[r2SCAN with HSE06 band edges] Li2MgBr4 (space group Cmmm), Se at the Br position, on the 4j site with fractional coordinates 0, 0.26, 0.5: zero-phonon transition energy for electron capture by the q = 0 defect = 3.83 eV, lattice relaxation energy for electron capture by the 0 charge state = 1.21 eV, average vibrational quantum for electron capture by a centre of charge 0 = 30 meV, lower bound to the Huang-Rhys S factor for electron capture at a centre in charge state 0 = 40.7, classical barrier for nonradiative electron capture in the 0 charge state = 1.43 eV, emission maximum assuming radiative electron capture by a center of charge 0 = 2.62 eV